Computed values

- Sc7BBr12 (space group R-3): r2SCAN+rVV10 m_e* (DOS) 2.4 m₀, effective conduction band density of states (300 K) 9.2e+19 cm⁻³, energy difference from the first conduction band to the next with the same spin 0.00 eV, effective mass of holes 3.5 m₀, hole DOS effective mass 3.4 m₀, 300 K effective density of valence-band states N_V 1.6e+20 cm⁻³
- KLiCeS₃ (space group P2₁/m): r2SCAN+rVV10 m_e* (DOS) 26 m₀, effective conduction band density of states (300 K) 3.4e+21 cm⁻³, spacing of the two lowest CBs 0.00 eV, effective mass of holes 6.5 m₀, hole DOS effective mass 8.9 m₀, 300 K effective density of valence-band states N_V 6.7e+20 cm⁻³
- C14H10N4O3 (space group P-1): r2SCAN+rVV10 m_e* (DOS) 7.9 m₀, effective conduction band density of states (300 K) 5.6e+20 cm⁻³, spacing of the two lowest CBs 0.03 eV, effective mass of holes 3.9 m₀, hole DOS effective mass 4.2 m₀, 300 K effective density of valence-band states N_V 2.2e+20 cm⁻³
- BaBi(SeO₃)₂Cl (space group Cmc2₁): r2SCAN m_e* (DOS) 4.0 m₀, effective conduction band density of states (300 K) 2e+20 cm⁻³, spacing of the two lowest CBs 0.00 eV, effective mass of holes 11 m₀, hole DOS effective mass 13 m₀, 300 K effective density of valence-band states N_V 1.2e+21 cm⁻³
- K₄TlCl₅ (space group I4/m): r2SCAN+rVV10 m_e* (DOS) 5.2 m₀, effective conduction band density of states (300 K) 3e+20 cm⁻³, spacing of the two lowest CBs 0.29 eV, effective mass of holes 1.0 m₀, hole DOS effective mass 5.1 m₀, 300 K effective density of valence-band states N_V 2.9e+20 cm⁻³
- NaAgAl2S4 (space group I-42m): r2SCAN m_e* (DOS) 0.30 m₀, effective conduction band density of states (300 K) 4.1e+18 cm⁻³, spacing of the two lowest CBs 0.80 eV, effective mass of holes 1.7 m₀, hole DOS effective mass 7.4 m₀, 300 K effective density of valence-band states N_V 5e+20 cm⁻³
- Ba₄Cu₃TiO₉ (space group Pm3̄n): r2SCAN m_e* (DOS) 4.3 m₀, effective conduction band density of states (300 K) 2.3e+20 cm⁻³, energy difference from the first conduction band to the next with the same spin 0.00 eV, effective mass of holes 0.54 m₀, hole DOS effective mass 2.6 m₀, 300 K effective density of valence-band states N_V 1.1e+20 cm⁻³
- MgZn₃O₄ (space group Pmn2₁): r2SCAN m_e* (DOS) 0.26 m₀, effective conduction band density of states (300 K) 3.4e+18 cm⁻³, spacing of the two lowest CBs 4.16 eV, effective mass of holes 2.6 m₀, hole DOS effective mass 3.7 m₀, 300 K effective density of valence-band states N_V 1.8e+20 cm⁻³
- RbY2CuS4 (space group Cmcm): r2SCAN m_e* (DOS) 0.91 m₀, effective conduction band density of states (300 K) 2.2e+19 cm⁻³, spacing of the two lowest CBs 0.00 eV, effective mass of holes 1.1 m₀, hole DOS effective mass 1.4 m₀, 300 K effective density of valence-band states N_V 4.1e+19 cm⁻³
- cubic Na₃SbSe₄ (space group I4̄3m): r2SCAN+rVV10 m_e* (DOS) 0.56 m₀, effective conduction band density of states (300 K) 1.1e+19 cm⁻³, spacing of the two lowest CBs 2.06 eV, effective mass of holes 1.2 m₀, hole DOS effective mass 2.5 m₀, 300 K effective density of valence-band states N_V 9.7e+19 cm⁻³
- Na₃BiNp₂Se₆ (space group C2/m): r2SCAN+rVV10 m_e* (DOS) 2.0 m₀, effective conduction band density of states (300 K) 7.1e+19 cm⁻³, energy difference from the first conduction band to the next with the same spin 0.02 eV, effective mass of holes 11 m₀, hole DOS effective mass 14 m₀, 300 K effective density of valence-band states N_V 1.3e+21 cm⁻³
- LaYTi2O6 (space group Pmc21): r2SCAN+U m_e* (DOS) 2.6 m₀, effective conduction band density of states (300 K) 1.1e+20 cm⁻³, energy difference from the first conduction band to the next with the same spin 0.08 eV, effective mass of holes 17 m₀, hole DOS effective mass 14 m₀, 300 K effective density of valence-band states N_V 1.3e+21 cm⁻³